r2SCAN+U gives a random mixed crystal of Pd0.75V0.25F3 (space group C2/c, No. 15) a mixing energy of -6.9 meV/atom, an interaction parameter of -0.146 eV per shared site, a density of 4.81 g/cm³ and a volume above Vegard's law of 1.0 %.